Within r2SCAN, ZnSnGePAs (space group P1) is found to have a conventional cell volume of 109.8 Å³, a number of atoms in the cell of 5 and a volume per atom of 21.96 Å³.

Within r2SCAN, CuMgCr4Se8 (space group F-43m) is found to have a conventional cell volume of 1176 Å³ and a number of atoms in the cell of 56.